DFT results

trigonal LiBaCeBr6 (P-31c); r²SCAN+U; net magnetic moment μ: 0.1 μ_B/atom
orthorhombic Sr3Mg11 (Immm); r2SCAN; DOS at E_F: 0.55 per eV per atom
Ni8ZnGe2 (Immm); r2SCAN; L* (CIELAB colour): 82; color coordinate a*: 0.00; b* (CIELAB color): 10; C*: 10
tetragonal Ca3YCo8P8 (P4/mmm); r2SCAN; mean Ca Bader volume: 11.9 Å³; mean Y Bader volume: 13.7 Å³; mean Co Bader volume: 11.6 Å³; mean P Bader volume: 17.0 Å³